GFN1-xTB (tight binding) gives trigonal SnGe11 (space group P3m1) a unit cell volume (12 atoms) of 299.0 Å³. r²SCAN+U predicts that cubic MnF2 (space group Pa-3) has a unit cell volume (12 atoms) of 144.2 Å³. r2SCAN predicts that hexagonal HfScBTe (space group P63mc) has a unit cell volume of 154.7 Å³, a number of atoms in the cell of 8 and a volume per atom of 19.34 Å³. PBE+D3(BJ) predicts that Zn2SeTe (space group P-4m2) has a unit cell volume of 101.1 Å³ and a number of formula units Z of 1. r2SCAN predicts that ZrGeSb (space group P4/nmm) has a unit cell volume of 127.2 Å³ and a number of atoms in the cell of 6. r²SCAN+rVV10 predicts that shandite-type Sn2Rh3S2 has a unit cell volume (hexagonal axes, Z = 3) of 368.3 Å³. LDA predicts that trigonal SnRb2Cl6 (space group P-3m1) has a unit cell volume (Z = 1) of 234.0 Å³ and a volume per atom of 25.99 Å³. PBE gives monoclinic Al2PSb (space group Cm) a unit cell volume of 201.8 Å³ and a number of atoms in the cell of 8.